Calculated properties

[DFT (r2SCAN)] PdNi2Sn4 (R-3m), P = 8 GPa: D(E) averaged from about 0.2 eV below to about 0.2 eV above EF = 0.302 states/eV per atom
[DFT (r2SCAN)] Cu2ThSb2 (P-3m1): D(E) averaged from about 0.2 eV below to about 0.2 eV above EF = 0.090 states/eV per atom
[AM05] MnAg5 (Cmmm): D(E) averaged from about 0.2 eV below to about 0.2 eV above EF = 0.406 states/eV per atom, spin polarization around the Fermi energy = -28.98 %, maximum spin magnetic moment on a single atom = 4.040 μ_B
[r2SCAN+rVV10] Mo2SSe2Te (P3m1): D(E) averaged from about 0.2 eV below to about 0.2 eV above EF = 0.383 states/eV per atom
[DFT (LDA)] MnSi (Pm-3m): D(E) averaged from about 0.2 eV below to about 0.2 eV above EF = 0.905 states/eV per atom, mean Fermi speed = 4.276 10⁵ m/s, modulus of rigidity (Hill average) = 128.3 GPa, E_VRH = 330.8 GPa, elastic tensor component C11 = 399.3 GPa, elastic tensor component C12 = 192.9 GPa
[MS-B86bl] TaPtSi (F-43m): D(E) averaged from about 0.2 eV below to about 0.2 eV above EF = 1.202 states/eV per atom, mean Fermi speed = 2.681 10⁵ m/s, energy per atom referenced to the Pnma structure = 418.8 meV atom⁻¹
[MS-PBEl] TiNi5 (Cmmm), (010)-oriented surface, thickness t = 21.1 Å: D(E) averaged from about 0.2 eV below to about 0.2 eV above EF = 1.079 states/eV per atom
[hybrid DFT (HSE06)] Nb6Cu3Ag (Amm2), -2.25% equibiaxial strain in (010), other strain components zero: D(E) averaged from about 0.2 eV below to about 0.2 eV above EF = 0.431 states/eV per atom, energy difference ΔE with respect to the unstrained lattice = 20.89 meV atom⁻¹, average in-plane normal stress (+ tensile, − compressive) = -9.830 GPa
[SG4] Zr4Nb5 (P-3m1): D(E) averaged from about 0.2 eV below to about 0.2 eV above EF = 1.331 states/eV per atom
[DFT-PBEsol] CrCuPd6 (P4/mmm) (remark: not the ground state): D(E) averaged from about 0.2 eV below to about 0.2 eV above EF = 1.407 states/eV per atom, spin polarization around the Fermi energy = 35.39 %, modulus of rigidity (Hill average) = 66.68 GPa, E_VRH = 179.3 GPa, elastic tensor component C11 = 300.3 GPa, elastic tensor component C12 = 115.4 GPa
[hybrid DFT (HSE06)] Ta2VGeSi5 (C2): D(E) averaged from about 0.2 eV below to about 0.2 eV above EF = 0.312 states/eV per atom
[DFT-PBEsol] LaZrCo2Si2 (P-3m1), biaxially strained by -1% in the (0001) plane: D(E) averaged from about 0.2 eV below to about 0.2 eV above EF = 0.807 states/eV per atom, energy difference ΔE with respect to the unstrained lattice = 2.578 meV atom⁻¹, average in-plane normal stress (+ tensile, − compressive) = -2.278 GPa
[rev-vdW-DF2] HfTaGaC (P-3m1): D(E) averaged from about 0.2 eV below to about 0.2 eV above EF = 0.288 states/eV per atom
[OFR2] MnRu2As (Fm-3m): D(E) averaged from about 0.2 eV below to about 0.2 eV above EF = 0.619 states/eV per atom, mean Fermi speed = 3.184 10⁵ m/s, spin polarization around the Fermi energy = 91.00 %, maximum spin magnetic moment on a single atom = 3.373 μ_B
[DFT (r2SCAN)] ScPd2In2 (P-3m1): D(E) averaged from about 0.2 eV below to about 0.2 eV above EF = 0.339 states/eV per atom
[DFT (r2SCAN)] Hf3Zr2N4 (C2/m), (110)-oriented surface, thickness t = 12.1 Å: D(E) averaged from about 0.2 eV below to about 0.2 eV above EF = 0.471 states/eV per atom
[rVV10] PbTe (I4/mmm): D(E) averaged from about 0.2 eV below to about 0.2 eV above EF = 0.131 states/eV per atom
[DFT-PBEsol] UIrAl (P-62m), (10-10)-oriented surface, thickness t = 5.9 Å: D(E) averaged from about 0.2 eV below to about 0.2 eV above EF = 1.968 states/eV per atom, spin polarization around the Fermi energy = 67.55 %, maximum spin magnetic moment on a single atom = 1.982 μ_B
[DFT (r2SCAN)] Y2LuAlO (P4/mmm), P = 15 GPa: D(E) averaged from about 0.2 eV below to about 0.2 eV above EF = 0.479 states/eV per atom
[hybrid DFT (HSE06)] CrAl2 (I41/amd), (001)-oriented surface, thickness t = 11.5 Å: D(E) averaged from about 0.2 eV below to about 0.2 eV above EF = 0.332 states/eV per atom, spin polarization around the Fermi energy = -30.66 %, maximum spin magnetic moment on a single atom = 3.805 μ_B
[DFT-PBEsol] V4C2AsSe (P-6m2): D(E) averaged from about 0.2 eV below to about 0.2 eV above EF = 0.676 states/eV per atom, modulus of rigidity (Hill average) = 117.3 GPa, E_VRH = 296.6 GPa, elastic tensor component C11 = 347.4 GPa, elastic tensor component C12 = 104.7 GPa, elastic tensor component C13 = 162.9 GPa
[vdW-DF-C09] In2AlNAs2 (P3m1): D(E) averaged from about 0.2 eV below to about 0.2 eV above EF = 0.114 states/eV per atom
[HSEsol] Ta2AuAl (P4mm): D(E) averaged from about 0.2 eV below to about 0.2 eV above EF = 0.382 states/eV per atom, mean Fermi speed = 5.237 10⁵ m/s
[rev-vdW-DF2] AlYSn2 (I4/mmm): D(E) averaged from about 0.2 eV below to about 0.2 eV above EF = 0.414 states/eV per atom, mean Fermi speed = 7.767 10⁵ m/s